RbKAuSb (rubidium potassium gold antimonide) in #40 / r2SCAN+rVV10 / principal component of the electric field gradient at the rubidium site -1.76 ×10²¹ V/m² / asymmetry parameter of the electric field gradient at Rb 0.31 / Rb quadrupolar coupling constant CQ (absolute value) 5.68 MHz / max. NQR freq. (Rb) 2.88 MHz / principal component of the electric field gradient at the potassium site -0.59 ×10²¹ V/m² / asymmetry parameter of the electric field gradient at K 0.51
Mg-In-Ga compound Mg2In2Ga15 in #166 / r²SCAN / principal component of the electric field gradient at the magnesium site 0.68 ×10²¹ V/m² / asymmetry parameter of the electric field gradient at Mg 0.00 / Mg quadrupolar coupling constant CQ (absolute value) 3.28 MHz / max. NQR freq. (Mg) 0.985 MHz / principal component of the electric field gradient at the indium site 4.03 ×10²¹ V/m² / asymmetry parameter of the electric field gradient at In 0.00
La2RhIrGe4 in Amm2 / r²SCAN / principal component of the electric field gradient at the rhodium site -2.62 ×10²¹ V/m² / asymmetry parameter of the electric field gradient at Rh 0.37
Tl4CdU3O12 in Im-3m / r²SCAN / principal component of the electric field gradient at the thallium site 2.50 ×10²¹ V/m² / asymmetry parameter of the electric field gradient at Tl 0.00 / principal component of the electric field gradient at the cadmium site 0.00 ×10²¹ V/m² / principal component of the electric field gradient at the uranium site 28.2 ×10²¹ V/m² / asymmetry parameter of the electric field gradient at U 0.00
La4FeRu3As4O4 in P-42m / r²SCAN / principal component of the electric field gradient at the lanthanum site 3.54 ×10²¹ V/m² / asymmetry parameter of the electric field gradient at La 0.00 / La quadrupolar coupling constant CQ (absolute value) 17.6 MHz / max. NQR freq. (La) 3.77 MHz / principal component of the electric field gradient at the iron site -0.51 ×10²¹ V/m² / asymmetry parameter of the electric field gradient at Fe 0.00
Ca-Y-Ru-In compound CaYRu2In4 in #38 / r²SCAN / principal component of the electric field gradient at the calcium site -3.32 ×10²¹ V/m² / asymmetry parameter of the electric field gradient at Ca 0.84 / Ca quadrupolar coupling constant CQ (absolute value) 3.28 MHz / max. NQR freq. (Ca) 0.650 MHz / principal component of the electric field gradient at the yttrium site 8.07 ×10²¹ V/m² / asymmetry parameter of the electric field gradient at Y 0.86
K3Mg2US6 (potassium magnesium uranium sulfide) in #12 / r²SCAN / principal component of the electric field gradient at the magnesium site 0.184 ×10²¹ V/m² / asymmetry parameter of the electric field gradient at Mg 0.22 / Mg quadrupolar coupling constant CQ (absolute value) 0.884 MHz / max. NQR freq. (Mg) 0.263 MHz
PoRb2Se4 in #12 / r2SCAN+rVV10 / principal component of the electric field gradient at the selenium site 50.4 ×10²¹ V/m² / asymmetry parameter of the electric field gradient at Se 0.70
Ba-Sr-In-Sn compound BaSrInSn in #38 / r²SCAN / principal component of the electric field gradient at the tin site 8.32 ×10²¹ V/m² / asymmetry parameter of the electric field gradient at Sn 0.66
Hf-Zn-In compound Hf2Zn2In in #65 / r²SCAN / principal component of the electric field gradient at the hafnium site -20.5 ×10²¹ V/m² / asymmetry parameter of the electric field gradient at Hf 0.35 / Hf quadrupolar coupling constant CQ (absolute value) 1669 MHz / max. NQR freq. (Hf) 353 MHz / principal component of the electric field gradient at the zinc site -2.77 ×10²¹ V/m² / asymmetry parameter of the electric field gradient at Zn 0.91
Ti-Pd-Au compound TiPdAu4 in #12 / r²SCAN / principal component of the electric field gradient at the titanium site 2.74 ×10²¹ V/m² / asymmetry parameter of the electric field gradient at Ti 0.21 / Ti quadrupolar coupling constant CQ (absolute value) 16.4 MHz / max. NQR freq. (Ti) 3.49 MHz / principal component of the electric field gradient at the palladium site 12.2 ×10²¹ V/m² / asymmetry parameter of the electric field gradient at Pd 0.15
Co-Ni compound Co7Ni2 in #162 / r²SCAN / principal component of the electric field gradient at the nickel site -0.27 ×10²¹ V/m² / asymmetry parameter of the electric field gradient at Ni 0.00 / Ni quadrupolar coupling constant CQ (absolute value) 1.06 MHz / max. NQR freq. (Ni) 0.531 MHz
Nb3NiC in Cmcm / r²SCAN / principal component of the electric field gradient at the nickel site -6.76 ×10²¹ V/m² / asymmetry parameter of the electric field gradient at Ni 0.08 / Ni quadrupolar coupling constant CQ (absolute value) 26.5 MHz / max. NQR freq. (Ni) 13.2 MHz / principal component of the electric field gradient at the carbon site -0.12 ×10²¹ V/m² / asymmetry parameter of the electric field gradient at C 0.35
LiScPd2 in P4/mmm / r²SCAN / principal component of the electric field gradient at the lithium site 0.12 ×10²¹ V/m² / asymmetry parameter of the electric field gradient at Li 0.00 / Li quadrupolar coupling constant CQ (absolute value) 0.111 MHz / max. NQR freq. (Li) 0.056 MHz / principal component of the electric field gradient at the scandium site 2.25 ×10²¹ V/m² / asymmetry parameter of the electric field gradient at Sc 0.00
Sr3Sn4Sb (strontium tin antimonide) in #140 / r²SCAN / principal component of the electric field gradient at the tin site 5.51 ×10²¹ V/m² / asymmetry parameter of the electric field gradient at Sn 0.09 / principal component of the electric field gradient at the antimony site 3.22 ×10²¹ V/m² / asymmetry parameter of the electric field gradient at Sb 0.00 / Sb quadrupolar coupling constant CQ (absolute value) 42.3 MHz / max. NQR freq. (Sb) 12.7 MHz
Ti2CuB2 (titanium copper boride) in #65 / r²SCAN / principal component of the electric field gradient at the titanium site -1.02 ×10²¹ V/m² / asymmetry parameter of the electric field gradient at Ti 0.77 / Ti quadrupolar coupling constant CQ (absolute value) 6.12 MHz / max. NQR freq. (Ti) 1.23 MHz / principal component of the electric field gradient at the copper site 3.13 ×10²¹ V/m² / asymmetry parameter of the electric field gradient at Cu 0.73